We ran r2SCAN on BaTaF7 (space group Pa-3, #205) and found that its isochoric heat capacity (50 K) is 47.7 J/(mol K), its isochoric heat capacity (100 K) is 94.5 J/(mol K), its isochoric heat capacity (200 K) is 156.6 J/(mol K), its isochoric heat capacity (298 K) is 186.3 J/(mol K), its isochoric heat capacity (600 K) is 213.3 J/(mol K) and its isochoric heat capacity (1000 K) is 220.5 J/(mol K).
We ran r²SCAN+rVV10 on InS (space group P63/mmc) and found that its isochoric heat capacity (50 K) is 16.2 J/(mol K), its isochoric heat capacity (100 K) is 29.2 J/(mol K), its isochoric heat capacity (200 K) is 42.0 J/(mol K), its isochoric heat capacity (298 K) is 46.0 J/(mol K), its isochoric heat capacity (600 K) is 48.8 J/(mol K) and its isochoric heat capacity (1000 K) is 49.6 J/(mol K). In the lab, InS (Pnnm) shows a heat capacity of 11.502 cal/(mol K) (298 K).
We ran r2SCAN on Ti2CN (space group P4/mmm, #123) and found that its isochoric heat capacity (100 K) is 18.4 J/(mol K), its isochoric heat capacity (200 K) is 50.8 J/(mol K), its isochoric heat capacity (298 K) is 70.4 J/(mol K), its isochoric heat capacity (600 K) is 90.8 J/(mol K) and its isochoric heat capacity (1000 K) is 96.4 J/(mol K).
We ran r²SCAN+rVV10 on K3Y2ScS6 (space group C2/m, #12) and found that its isochoric heat capacity (50 K) is 66 J/(mol K), its isochoric heat capacity (100 K) is 172 J/(mol K), its isochoric heat capacity (200 K) is 254 J/(mol K), its isochoric heat capacity (298 K) is 277 J/(mol K), its isochoric heat capacity (600 K) is 294 J/(mol K) and its isochoric heat capacity (1000 K) is 298 J/(mol K).
When LiCoC4O4 (space group P-43m, #215) is calculated with r2SCAN, the isochoric heat capacity (50 K) is 63 J/(mol K), the isochoric heat capacity (100 K) is 91 J/(mol K), the isochoric heat capacity (200 K) is 138 J/(mol K), the isochoric heat capacity (298 K) is 169 J/(mol K), the isochoric heat capacity (600 K) is 208 J/(mol K) and the isochoric heat capacity (1000 K) is 228 J/(mol K).
When Li3TaO4 (space group P2/c) is calculated with r2SCAN, the isochoric heat capacity (50 K) is 14.4 J/(mol K), the isochoric heat capacity (100 K) is 49.6 J/(mol K), the isochoric heat capacity (200 K) is 115.2 J/(mol K), the isochoric heat capacity (298 K) is 149.6 J/(mol K), the isochoric heat capacity (600 K) is 184.0 J/(mol K) and the isochoric heat capacity (1000 K) is 193.6 J/(mol K).
When kappa-Zr9Mo4Fe is calculated with r2SCAN, the isochoric heat capacity (50 K) is 106 J/(mol K), the isochoric heat capacity (100 K) is 239 J/(mol K), the isochoric heat capacity (200 K) is 315 J/(mol K), the isochoric heat capacity (298 K) is 333 J/(mol K), the isochoric heat capacity (600 K) is 346 J/(mol K) and the isochoric heat capacity (1000 K) is 347 J/(mol K).
We ran r2SCAN on Ba2WO5 (space group Pnma, #62) and found that its isochoric heat capacity (50 K) is 46.4 J/(mol K), its isochoric heat capacity (100 K) is 88.8 J/(mol K), its isochoric heat capacity (200 K) is 136.8 J/(mol K), its isochoric heat capacity (298 K) is 161.6 J/(mol K), its isochoric heat capacity (600 K) is 187.2 J/(mol K) and its isochoric heat capacity (1000 K) is 195.2 J/(mol K).